At the r²SCAN level, Ba2AgIn3Al4 (space group P-4m2) shows a distance to the convex hull of 43 meV per atom, a cohesive energy per atom of 3.19 eV atom⁻¹, a D(EF) of 0.33 per eV per atom, a bare linear specific-heat coefficient γb of 7.9 mJ/(mol K²) and a volumetric mass density of 5.37 g/cm^3.

According to r²SCAN, RhPtIn4 (space group P4/mmm) has a distance to the convex hull of 22 meV per atom, a cohesive energy per atom of 3.95 eV atom⁻¹, a D(EF) of 0.41 per eV per atom, a bare linear specific-heat coefficient γb of 5.82 mJ/(mol K²), a volumetric mass density of 9.76 g/cm^3 and a formation enthalpy with spin-orbit coupling of -0.491 eV atom⁻¹.

According to r²SCAN, V2Au (space group C2/m) has a distance to the convex hull of 71 meV per atom, a cohesive energy per atom of 4.31 eV atom⁻¹, a D(EF) of 0.83 per eV per atom, a bare linear specific-heat coefficient γb of 5.88 mJ/(mol K²), a volumetric mass density of 11.14 g/cm^3 and a formation enthalpy with spin-orbit coupling of -0.084 eV atom⁻¹.

According to r²SCAN, Ca7Sb3N2 (space group Cmmm) has a distance to the convex hull of 76 meV per atom, a cohesive energy per atom of 3.84 eV atom⁻¹, a D(EF) of 0.35 per eV per atom, a bare linear specific-heat coefficient γb of 9.8 mJ/(mol K²), a volumetric mass density of 3.86 g/cm^3 and a formation enthalpy with spin-orbit coupling of -1.191 eV atom⁻¹.